A Hf$_{i}$ center in Hf$_2$N$_2$Se (P6$_3$/mmc) was studied in HSE06 (remark: further charges may be stable), where its (4+/3+) CTL above the VBM equals 0.57 eV, its (4+/3+) CTL below the CBM equals 0.90 eV, its (3+/2+) CTL above the VBM equals 0.95 eV and its (3+/2+) CTL below the CBM equals 0.52 eV.
Within r2SCAN with HSE06 band edges, a H$_{i}$ center in barium niobium oxide BaNb$_2$O$_6$ (Pbam) is found to have a (+/-) CTL above the VBM of 3.73 eV and a (+/-) CTL below the CBM of 0.35 eV.
Within HSE06, B on Ga's site next to a vacancy of Ga in wurtzite GaN (P63mc) (remark: B_Ga–v_Ga can rearrange into a lower defect) is found to have a (+/0) CTL above the VBM of 0.75 eV, a (+/0) CTL below the CBM of 2.45 eV, a (0/-) CTL above the VBM of 1.39 eV, a (0/-) CTL below the CBM of 1.81 eV, a (-/2-) CTL above the VBM of 1.84 eV and a (-/2-) CTL below the CBM of 1.35 eV.
Within r2SCAN with HSE06 band edges, a V$_{U}$ center in δ-UO$_3$ (remark: The perfect crystal gains by a distortion that a defect or a carrier set off in another calculation, so it is probably unstable at 0 K, and these numbers are for the undistorted form) is found to have a (2-/6-) CTL above the VBM of 1.92 eV and a (2-/6-) CTL below the CBM of 1.33 eV.
A Se$_{Ga}$ center in chalcopyrite AgGaSe$_2$ (I-42d) was studied in HSE06, where its (+/0) CTL above the VBM equals 0.54 eV, its (+/0) CTL below the CBM equals 0.90 eV, its (0/-) CTL above the VBM equals 0.76 eV and its (0/-) CTL below the CBM equals 0.68 eV.
Sm on Ag's site in AgZnGaS3 (Cm) was studied in HSE06 (remark: further charges may be stable; 4f levels left out), where its (2+/0) CTL above the VBM equals 1.61 eV and its (2+/0) CTL below the CBM equals 0.32 eV.
A Zn$_{S}$ center in yttrium zinc sulfide Y$_2$ZnS$_4$ (Pnma) (8d site (0.17, 0.52, 0.25)) was studied in HSE06 (remark: further charges may be stable), where its (4+/2+) CTL above the VBM equals 1.31 eV, its (4+/2+) CTL below the CBM equals 2.08 eV, its (2+/0) CTL above the VBM equals 2.52 eV, its (2+/0) CTL below the CBM equals 0.86 eV, its (0/-) CTL above the VBM equals 3.25 eV and its (0/-) CTL below the CBM equals 0.14 eV.
A V$_{S}$ center in alpha-GeS was studied in r2SCAN+rVV10 with HSE06 band edges (remark: further charges may be stable), where its (2+/+) CTL above the VBM equals 0.36 eV, its (2+/+) CTL below the CBM equals 1.33 eV, its (+/0) CTL above the VBM equals 0.50 eV, its (+/0) CTL below the CBM equals 1.19 eV, its (0/-) CTL above the VBM equals 0.99 eV and its (0/-) CTL below the CBM equals 0.69 eV.
Within r2SCAN, the Al$_{Si}$-Cu$_{i}$ complex in low quartz (SiO$_2$) is found to have a (+/0) CTL above the VBM of 1.80 eV.
Within HSE06, a Be$_{Al}$ center in β-AlF$_3$ (4a position with (x, y, z) = (0, 0, 0)) (remark: further charges may be stable) is found to have a (0/-) CTL above the VBM of 1.58 eV and a (0/-) CTL below the CBM of 8.68 eV.
S vacancy in K2ThSeS2 (C2/m) was studied in HSE06 (remark: further charges may be stable), where its (2+/+) CTL above the VBM equals 2.22 eV, its (2+/+) CTL below the CBM equals 1.44 eV, its (+/0) CTL above the VBM equals 3.12 eV and its (+/0) CTL below the CBM equals 0.55 eV.
A Mg$_{i}$ center in strontium magnesium sulfide SrMg$_2$S$_3$ (P-3m1) was studied in r2SCAN with HSE06 band edges (remark: further charges may be stable), where its (2+/+) CTL above the VBM equals 3.42 eV, its (2+/+) CTL below the CBM equals 0.12 eV, its (+/0) CTL above the VBM equals 3.50 eV and its (+/0) CTL below the CBM equals 0.03 eV.